TiTaRuCo5 in Pmm2
functional: MACE-MPA-0 (machine-learned potential)
unit cell volume (Z = 1): 99.22 Å³